DFT results

DFT (PBEsol) gives UAuCu4 (F-43m) (remark: not the ground state) a cell volume of 346.0 Å³ and a number of formula units Z of 4.
PET-OMat-S (machine-learned potential) predicts that Ta5Co (Cmmm) has a unit cell volume (12 atoms) of 203.6 Å³.